When Cs2HgS2 (C2/m) is calculated with DFT-HSE06, the theoretical band gap E_g is 3.1 eV.
We ran DD-RSH-CAM with spin-orbit coupling on AlYSe₃ (#6) and found that its theoretical band gap E_g is 2.9 eV.
When PdUAs₂ (#129) is calculated with HISS, the theoretical band gap E_g is 0.0 eV.
When Ba₃P₂O₂S₆ (#164) is calculated with evGW0@r²SCAN, the theoretical band gap E_g is 4.1 eV.
We ran DFT-HSE06 on Li2InRhO4 (P2/m) and found that its theoretical band gap E_g is 3.2 eV.
We ran DFT-HSE06 on Fe2ZrGe (Fm-3m) and found that its theoretical band gap E_g is 0.0 eV.
When ZnCdMg₂S₄ (#156) (ordering with P3m1 symmetry, 30% of pairs unlike) is calculated with mBJ, the theoretical band gap E_g is 3.4 eV.
We ran DFT-HSE06 on ordered Mg₀.₈Zn₀.₂Se (#160) (external pressure of 6 GPa) and found that its theoretical band gap E_g is 3.4 eV.
When MgPbCa₂Br₈ (#10) is calculated with DFT-HSE06, the theoretical band gap E_g is 4.3 eV.
We ran HSEsol on C₂Cl₂FNS (#19) and found that its theoretical band gap E_g is 5.1 eV.
When Pt₈Co (#139) is calculated with HISS, the theoretical band gap E_g is 0.0 eV.
In experiments on unstrained AlTi3C2 (MAX phase, P63/mmc), the band gap is 0 eV (a metal, no gap). When α-AlTi₃C₂ (under biaxial strain of -3% in the (112̄0) plane) is calculated with DFT-HSE06, the theoretical band gap E_g is 0.0 eV.